First-principles data

[r2SCAN meta-GGA] CaPd3Zn2 [#191]: density of states at the Fermi level = 0.29 per eV per atom
[r2SCAN meta-GGA] CaZrIr2 [#123]: density of states at the Fermi level = 0.31 per eV per atom
[r2SCAN meta-GGA] Zr5In3Se [#193]: density of states at the Fermi level = 0.61 per eV per atom
[r2SCAN meta-GGA] LaRuGe [#139]: density of states at the Fermi level = 0.30 per eV per atom